formula; symmetry; functional; remark; result
PtMo; #123; PET-OMAD-S (machine-learned potential); -; unit-cell volume (2 atoms) 29.70 Å³
HfN; P63/mmc; DFT (LDA); -; unit-cell volume (4 atoms) 44.64 Å³
LaRu2Sb2; Fmmm; PET-OMAD-S (machine-learned potential); -; "unit-cell volume 428.4 Å³; number of atoms in the cell 20"
rhombohedral perovskite AlLaO3; -; SCAN+rVV10; -; "unit-cell volume (hexagonal axes, Z = 6) 323.7 Å³; volume per atom 10.79 Å³"
Re2Tl3OBr10; #139; r2SCAN+rVV10; -; "unit-cell volume 953.3 Å³; number of formula units Z 2"
NbBaCsO4; #11; r2SCAN+rVV10; -; unit-cell volume (14 atoms) 322.3 Å³
TiMoCo4; F-43m; MACE-MPA-0 (machine-learned potential); -; unit-cell volume (Z = 4) 294.1 Å³
CaSiO2(OH)2; Fdd2; r2SCAN+rVV10; -; "unit-cell volume 614.4 Å³; number of formula units Z 8"
NbTiHfCo6Si6; #42; PET-OMat-S (machine-learned potential); -; unit-cell volume (Z = 4) 781.9 Å³
HoZn2; Imma; DFT (r2SCAN); -; "unit-cell volume 231.2 Å³; number of atoms in the cell 12"
ordered In0.5Ga0.5P; #156; PET-OMat-S (machine-learned potential); -; "unit-cell volume (4 atoms) 94.58 Å³; volume per atom 23.65 Å³"
V5Si3; I4/mcm; revPBE; -; "unit-cell volume 423.4 Å³; number of formula units Z 4; volume per atom 13.23 Å³"
KAuBr3; C2/m; DFT (r2SCAN); -; "unit-cell volume 658.9 Å³; number of formula units Z 4; volume per atom 32.94 Å³"
ThAl2; P6/mmm; DFT-PBEsol; -; "unit-cell volume (3 atoms) 68.34 Å³; volume per atom 22.78 Å³"
Co3Se4; #10; DFT (r2SCAN); -; "unit-cell volume 118.1 Å³; number of atoms in the cell 7; volume per atom 16.87 Å³"
half-Heusler SnNiTi; #216; r2SCAN+rVV10; -; "unit-cell volume (Z = 4) 204.0 Å³; volume per atom 17.00 Å³"
MoNbHf2N4; #156; DFT (LDA); -; "unit-cell volume 85.67 Å³; number of atoms in the cell 8; volume per atom 10.71 Å³"
Al3As2Sb; #156; DFT (LDA); -; "unit-cell volume 145.7 Å³; number of atoms in the cell 6"
AlIr3Ca2; #194; DFT (r2SCAN); -; unit-cell volume (12 atoms) 212.9 Å³
ordered YSe0.25S0.75; #221; DFT-PBEsol; -; "unit-cell volume 168.0 Å³; number of atoms in the cell 8"
Al3CoHf3Ge2; #189; DFT (r2SCAN); -; "unit-cell volume (Z = 1) 148.2 Å³; volume per atom 16.47 Å³"
CdNaP; #216; DFT (r2SCAN); -; "unit-cell volume (Z = 4) 259.4 Å³; volume per atom 21.62 Å³"
rock-salt CrN; Fm-3m; revPBE; "not the ground state; doubtful"; unit-cell volume (8 atoms) 73.32 Å³
Ba2SSe; #123; DFT-PBEsol; -; "unit-cell volume 134.5 Å³; number of formula units Z 1; volume per atom 33.62 Å³"